When LaScNi4 (No. 191) is calculated with PBEsol, the total spin moment is 0.24 μB/formula unit.
When Zr2TiSb (No. 82) is calculated with r2SCAN, the magnetic moment per formula unit is 0.00 μB.
When B6S (No. 166) is calculated with r²SCAN+rVV10, the magnetic moment is 0.00 μB per formula unit.
When SrCaNp2O8 (No. 12) is calculated with r²SCAN+U, the net magnetic moment is 0.00 μB/formula unit.
When Sr3ZnSb2O9 (No. 164) is calculated with r²SCANh, the magnetic moment per formula unit is 0.00 μB.
When NaSrFeF6 (No. 19) is calculated with r²SCAN+U (remark: the magnetic order is undecided), the magnetic moment per formula unit is 5.00 μB.
When MgMnZn6 (No. 38) is calculated with BEEF-vdW (remark: another spin order may be lower), the net moment is 2.74 μB/formula unit.
We ran HSE06 on Cu2Mg(PO4)2 (P21/c) and found that its total moment μ_tot is 0.00 μB per formula unit.
We ran r2SCAN on Ca2Pd5As2 (No. 123) and found that its total magnetization per formula unit is 0.00 Bohr magnetons.
When Ge3AsP2 (No. 12) is calculated with r²SCAN+D4, the net magnetic moment is 0.00 μB per formula unit.
When MnFePt2 (No. 123) is calculated with PBE, the magnetic moment per formula unit is 3.55 μB.
When SnV4S8 (No. 216) is calculated with r2SCAN, the net moment per formula unit is 0.00 μB.
When Na2LiNbSi4O12 (No. 4) is calculated with r2SCAN, the net moment is 0.00 μB/formula unit.
When Ba2FeRuO6 (No. 225) is calculated with r2SCAN (remark: other calculations of this phase find no net moment), the magnetic moment per formula unit is 8.00 μB.
When Sr4VO6 (No. 167) is calculated with PBE+U, the magnetic moment per formula unit is 0.00 μB.
When Pd3As (I-4) is calculated with HSE06, the magnetic moment per formula unit is 0.00 μB.
We ran r2SCAN on WMnGa4 (No. 181) and found that its net magnetic moment is 3.04 μB per formula unit.
When Ta5Fe (P4/mmm) is calculated with PBEsol, the total magnetic moment is 0.39 μB/formula unit.
We ran r²SCAN+rVV10 on ZnNb2Te4 (No. 216) (remark: the magnetic order is undecided) and found that its net magnetic moment is 2.00 μB/formula unit.
We ran r2SCAN on Mn6Co6Ga3Ge (No. 160) and found that its total magnetic moment is 13.11 μB/formula unit.
We ran r2SCAN on SrMg2Sb2 (No. 164) and found that its magnetic moment per formula unit is 0.00 μB.
We ran LDA on Co2NiGe3 (No. 123) (remark: another spin order may be lower) and found that its net magnetic moment is 0.85 μB per formula unit.
We ran PBE on MoOCl3 (No. 102) and found that its magnetic moment per formula unit is 0.00 μB.
When Y2CH2 (No. 164) is calculated with r²SCAN+rVV10, the net magnetic moment is 0.00 μB per formula unit.
When LiEu2N (No. 166) is calculated with r2SCAN, the net magnetic moment is 14.63 μB per formula unit.
When Ti7MnFe16Si8 (No. 107) is calculated with r2SCAN (remark: the magnetic order is undecided), the magnetic moment per formula unit is 3.00 μB.
When CaPaNi2P2 (No. 164) is calculated with r2SCAN, the total spin moment is 0.00 μB/formula unit.
We ran r²SCAN+rVV10 on Cs2SrPaSe4 (No. 10) and found that its net moment is 0.00 μB/formula unit.
When CrSn3P4 (No. 2) is calculated with r²SCAN+rVV10 (remark: the magnetic order is undecided), the total magnetic moment per formula unit is 0.00 μB.
We ran HSE06 on ZnGaON (No. 26) and found that its magnetic moment per formula unit is 0.00 μB.
When Ti3VO8 (No. 65) is calculated with r2SCAN, the net magnetic moment is 0.00 μB per formula unit.
We ran r²SCAN+U on Zn5O2(AsO4)2 (No. 2) and found that its net moment per formula unit is 0.00 μB.